Computed values

## CuLi3 (Pm-3m, cubic)
PBEsol results
conventional cell volume: 58.91 Å³
number of formula units Z: 1

## Na4Ag3BaF12 (Im-3)
r2SCAN results
volume of the unit cell (40 atoms): 558.8 Å³

## Cu2Y2Zn2As3P (Cm, monoclinic)
r2SCAN results
volume of the conventional unit cell: 380.4 Å³
number of formula units Z: 2

## Ga2PSb (C2, monoclinic)
r2SCAN results
unit cell volume (8 atoms): 194.3 Å³

## InRb2CsCl6 (R3, rhombohedral)
PET-OMat-S (machine-learned potential) results
conventional cell volume (hexagonal axes): 1135 Å³
number of atoms in the cell: 30
volume per atom: 37.82 Å³

## GeWO5 (Pmc2_1, orthorhombic)
r2SCAN results
unit cell volume (Z = 4): 377.2 Å³

## ZnAgCd2Ba (Fmm2, orthorhombic)
SOGGA results
unit-cell volume (20 atoms): 485.5 Å³

## La2Cu6P5 (I4/mmm)
r2SCAN results
volume of the unit cell: 422.2 Å³
number of formula units Z: 2

## AgAlS2 (R3m)
r2SCAN results
unit cell volume (hexagonal axes): 220.7 Å³
number of formula units Z: 3
volume per atom: 18.39 Å³

## V3Te2Se (Cmcm, orthorhombic)
r2SCAN+rVV10 results
unit cell volume: 505.9 Å³
number of atoms in the cell: 24

## Cu2Te (P2_1/c, monoclinic)
r2SCAN+D3(BJ) results
conventional cell volume: 206.9 Å³
number of formula units Z: 4

## Ir5MgLa2B2 (P4/mbm, tetragonal)
r2SCAN results
cell volume (Z = 2): 316.6 Å³
volume per atom: 15.83 Å³

## Al3Co2YSi2O12 (I4_1/acd, tetragonal)
r2SCAN+U results
unit cell volume (160 atoms): 1590 Å³

## HgCu2GeS3Se (Cm, monoclinic)
PET-MAD-S 1.6 (machine-learned potential) results
volume of the unit cell: 331.3 Å³
number of atoms in the cell: 16
volume per atom: 20.70 Å³

## CuI2O6 (P2_1/m, monoclinic)
r2SCAN+rVV10 results
unit cell volume: 252.9 Å³
number of formula units Z: 2
volume per atom: 14.05 Å³

## ZrHf5Sc2N2 (Amm2, orthorhombic)
PBE results
conventional cell volume: 373.0 Å³
number of formula units Z: 2
volume per atom: 18.65 Å³

## AlBN2 (P-62m, hexagonal)
LDA results
cell volume V: 127.7 Å³
number of atoms in the cell: 12
volume per atom: 10.64 Å³

## HgCl2 (Pnma, orthorhombic)
PET-OMATPES (a learned potential that was trained on r2SCAN), at its own relaxed structure and not DFT's results
unit cell volume: 340.6 Å³
number of formula units Z: 4

## NiGeB2O6 (R-3, rhombohedral)
r2SCAN+U results
unit cell volume (hexagonal axes): 257.4 Å³
number of atoms in the cell: 30

## In2Pt5Ba (P-3m1, trigonal)
r2SCAN results
unit-cell volume: 681.3 Å³
number of atoms in the cell: 32
volume per atom: 21.29 Å³

## Li3As (Fm-3m, cubic)
PBE results
unit cell volume: 230.4 Å³
number of atoms in the cell: 16

## SrH2Se2 (C2/m, monoclinic)
HSE06+D3(BJ) results
conventional cell volume (10 atoms): 232.4 Å³

## PbRuO3 (P21/m)
MACE-MPA-0 (machine-learned potential) results
remark: doubtful: it relaxed to a cell whose proportions differ from the given one's by over 8%
conventional cell volume (Z = 2): 138.5 Å³
volume per atom: 13.85 Å³

## Hg4Cd2ZnSTe6 (Cm, monoclinic)
r2SCAN results
unit cell volume: 920.4 Å³
number of atoms in the cell: 28

## CoNb5 (Cmmm, orthorhombic)
PBEsol results
unit-cell volume: 194.3 Å³
number of atoms in the cell: 12

## CoPd4RuSi3 (Amm2, orthorhombic)
HSE06 results
volume of the unit cell (18 atoms): 239.9 Å³
volume per atom: 13.33 Å³

## SnInSbO6 (Cm, monoclinic)
HSE06 results
unit cell volume: 232.7 Å³
number of formula units Z: 2

## Li2V5O12 (P1)
r2SCAN+U results
volume of the unit cell (Z = 1): 255.9 Å³
volume per atom: 13.47 Å³

## VHf2S6 (R-3, rhombohedral)
rev-vdW-DF2 results
unit-cell volume (hexagonal axes): 547.1 Å³
number of atoms in the cell: 27
volume per atom: 20.26 Å³

## Rb2CdAu4Te4 (C222)
r2SCAN+rVV10 results
unit cell volume (Z = 2): 726.7 Å³
volume per atom: 33.03 Å³

## In5Ge3 (I4/mmm, tetragonal)
r2SCAN results
volume of the unit cell (Z = 2): 407.2 Å³
volume per atom: 25.45 Å³

## HgMg3S4 (I-42m, tetragonal)
r2SCAN+rVV10 results
unit-cell volume: 371.0 Å³
number of formula units Z: 2